DFT results

Calculations on BaN (C2/m) (absolute temperature 300 K) with r2SCAN+rVV10 yield a third-order anharmonic force in classically sampled thermal configurations as a percent of the harmonic force of 22 and a percentage of lattice thermal conductivity from wave-like tunnelling of 9. With r2SCAN+U, we obtain for SrCaCo(PO$_4$)$_2$ (P$\bar{1}$) (absolute temperature 300 K) a third-order anharmonic force in classically sampled thermal configurations as a percent of the harmonic force of 14, a % of heat-carrying phonon scattering from 4ph processes of 11 and a percentage of lattice thermal conductivity from wave-like tunnelling of 20.